{"formula": "Li2CdSiSe4", "sg": "I-42m, #121", "xc": "r²SCAN", "conventional cell volume [Å³]": 382.1, "number of atoms in the cell": 16, "volume per atom [Å³]": 23.88}
{"formula": "TaNbW2B2", "sg": "Pm, #6", "xc": "PET-OMat-S (machine-learned potential)", "conventional cell volume (6 atoms) [Å³]": 83.08, "volume per atom [Å³]": 13.85}
{"formula": "zinc tungstate (ZnWO4)", "sg": "P2/c, #13", "xc": "r²SCAN", "conventional cell volume [Å³]": 132.4, "number of formula units Z": 2}
{"formula": "Rb4Pd2SeS3", "sg": "Cm, #8", "xc": "HSE06", "conventional cell volume (20 atoms) [Å³]": 549.1}
{"formula": "RbSe", "sg": "P-6m2", "xc": "PBEsol", "conventional cell volume (4 atoms) [Å³]": 148.3, "volume per atom [Å³]": 37.08}
{"formula": "Rb4K2OTe2", "sg": "I4/mmm, #139", "xc": "MS0", "conventional cell volume (Z = 2) [Å³]": 672.7}
{"formula": "TaIrSi", "sg": "Pnma, #62", "xc": "r²SCAN", "conventional cell volume (Z = 4) [Å³]": 176.0}
{"formula": "Sc3AlGe2Se2", "sg": "I4/mmm, #139", "xc": "r²SCAN", "conventional cell volume (16 atoms) [Å³]": 328.5}
{"formula": "CuFeCl4", "sg": "P-42c", "xc": "PBE", "conventional cell volume [Å³]": 326.9, "number of formula units Z": 2}
{"formula": "Cs3MnO2(SeO3)", "sg": "P-1, #2", "xc": "r2SCAN+U", "conventional cell volume (Z = 2) [Å³]": 438.0}
{"formula": "indium monoselenide (InSe)", "sg": "I4/mmm, #139", "xc": "PBEsol", "conventional cell volume [Å³]": 194.5, "number of formula units Z": 4}
{"formula": "Pb4SnSeTe4", "sg": "R3m, #160", "xc": "PBE", "conventional cell volume (hexagonal axes, 30 atoms) [Å³]": 1010, "volume per atom [Å³]": 33.68}
{"formula": "Co4GeSi", "sg": "P-6m2", "xc": "MACE-MPA-0 (machine-learned potential)", "conventional cell volume (6 atoms) [Å³]": 67.51}
{"formula": "BeB6C", "sg": "C2/m, #12", "xc": "r²SCAN", "conventional cell volume [Å³]": 226.2, "number of formula units Z": 4, "volume per atom [Å³]": 7.070}
{"formula": "CrB-type niobium monoboride", "xc": "rev-vdW-DF2", "conventional cell volume (8 atoms) [Å³]": 91.98}
{"formula": "RbPt2Al2", "sg": "I4/mmm", "xc": "r²SCAN", "conventional cell volume (10 atoms) [Å³]": 237.1}